According to r²SCAN+U, orthorhombic BiTiNbO₆ (Pna2₁, no. 33) has a bulk modulus of 135 GPa. At the r²SCAN level, rhombohedral Ca₃Bi₂Te₆ (R3̄m, no. 166) shows a bulk modulus of 25 GPa. According to r²SCAN, CaAl2Se2S2 (Cccm) has a bulk modulus of 41 GPa. According to SevenNet-l3i5 (machine-learned potential), rhombohedral Ba₂CuO₂F (R3̄m, no. 166) has a bulk modulus of 41 GPa.